- Ag2AuTe2 [C2/m, no. 12]: r²SCAN+rVV10 volume of the conventional unit cell (Z = 2) 240.5 Å³, volume per atom 24.05 Å³
- trigonal Au<sub>2</sub>SrZn<sub>2</sub>Zr [No. 164]: DFT-r2SCAN unit cell volume (Z = 1) 129.3 Å³
- hexagonal CuPtTa [No. 187]: DFT-HSE06 volume of the unit cell 44.42 Å³, number of formula units Z 1
- PrSbTe [P4/nmm]: DFT-r2SCAN volume of the conventional unit cell (Z = 2) 184.6 Å³